First-principles data

| Compound | Space group | Functional | Remark | Bulk/shear modulus ratio | Longitudinal speed of sound [km/s] | Shear wave velocity [km/s] | Average acoustic velocity [km/s] | Debye characteristic temperature [K] | Minimal lattice thermal conductivity (k<sub>min</sub>) [W/mK] |
|---|---|---|---|---|---|---|---|---|---|
| La<sub>3</sub>Pt<sub>4</sub>Ge<sub>2</sub> | C2/m | r²SCAN | metallic, and in good metals electrons carry most of the heat | 3.96 | 3.64 | 1.58 | 1.79 | 187 | 0.47 |
| YMg<sub>7</sub> | I4/mmm | r²SCAN | metallic, and in good metals electrons carry most of the heat | 1.87 | 5.57 | 3.11 | 3.47 | 358 | 0.79 |
| ordered ScTe<sub>0.5</sub>S<sub>0.5</sub> | R3m | r²SCAN | metallic, and in good metals electrons carry most of the heat | 1.57 | 5.69 | 3.34 | 3.70 | 399 | 0.90 |
| LaTi<sub>2</sub>Zn<sub>9</sub> | R-3m | r²SCAN | metallic, and in good metals electrons carry most of the heat | 1.57 | 5.05 | 2.96 | 3.28 | 386 | 0.95 |